Computed values

At the DFT (r2SCAN) level, rhombohedral Rb2KAu7 (R3m, rhombohedral) shows a volume of the unit cell (hexagonal axes, Z = 6) of 1609 Å³. According to PET-MAD-S 1.6 (machine-learned potential), monoclinic Be2Cd3SeS4 (Cm, monoclinic) has a volume of the unit cell of 417.5 Å³ and a number of formula units Z of 2. According to MACE-MPA-0 (machine-learned potential), rhombohedral Ga7N2P4As (R3m, rhombohedral) has a volume of the unit cell (hexagonal axes, Z = 3) of 781.8 Å³. At the DFT (r2SCAN) level, rhombohedral RuNb3O8 (R-3, rhombohedral) shows a volume of the unit cell (hexagonal axes, Z = 3) of 385.3 Å³.